Crystal  Space group  Functional  Entropy at 298.15 K [J/(mol K)]
SrCd2As2  P-3m1, trigonal  DFT-PBEsol  208.00